Simulation summary

Formula & Symmetry & Case & Theory & Remark & Result \\
\hline
B$_4$F$_2$O$_6$Sr & P$\bar{1}$, No. 2 & free holes & r2SCAN + spin-orbit coupling & The holes are so heavy that they may hop rather than move in bands, which the calculation assumes & maximum S²σ/τ at room temperature 6.9 ×10¹⁰ W/(m K² s); maximum S²σ/τ at 600 K 5.4 ×10¹⁰ W/(m K² s); maximum S²σ/τ at 900 K 4.9 ×10¹⁰ W/(m K² s) \\
S$_2$Sb & C2/m, No. 12 & temperature: 300 K & r2SCAN+rVV10 & - & median MFP of heat-carrying phonons 9.2 nm; median group velocity v$_g$ of the heat carriers 1.9 km/s; median phonon lifetime (heat-carrying modes) 4.8 ps \\
CaCo$_4$Ge$_4$Y & P4/mmm, No. 123 & - & DFT (r2SCAN) & - & abs. cross section per particle volume (small sphere in water, 400–700 nm) 17 μm²/μm³; abs. cross section per particle volume (small sphere in water, 700–1350 nm) 6.7 μm²/μm³ \\
Sb$_2$ZnZr$_6$ & P$\bar{6}$2m, No. 189 & - & DFT (r2SCAN) & - & stiffness matrix element C$_{11}$ 210 GPa; stiffness matrix element C$_{12}$ 80.2 GPa; stiffness matrix element C$_{13}$ 78.0 GPa; stiffness matrix element C$_{33}$ 162 GPa; stiffness matrix element C$_{44}$ 75.9 GPa \\
AgCl$_6$Cs$_2$Mn & I4/mmm, No. 139 & - & hybrid DFT (HSE06) & - & calculated direct band gap 1.41 eV; calculated density 3.64 g/cc; E$_{compound}$ − E$_{competing}$ phases 0 meV/atom \\
ordered In$_{0.25}$Al$_{0.75}$Sb & P$\bar{4}$3m, No. 215 & point defect V$_{Al}$, under the most favorable growth conditions for the defect & r2SCAN+rVV10 with HSE06 band edges & further charges may be stable & energy of formation for net charge -3 with the electron chemical potential at the VBM 4.41 eV \\
C$_{10}$H$_{24}$Cl$_4$CuN$_4$S$_2$ & P$\bar{1}$, No. 2 & - & r2SCAN+rVV10 shifted to the HSE06 gap & - & refractive index extrapolated to infinite wavelength 1.70; electronic dielectric constant 2.91; n at 589 nm 1.73; long-wavelength refractive-index anisotropy 0.189; birefringence value (Δn) at λ = 589 nm 0.215; Abbe number V$_d$ 28 \\
CaInIrZn & Cmc2$_1$, No. 36 & - & DFT (r2SCAN) & - & formation enthalpy -0.45 eV atom⁻¹ \\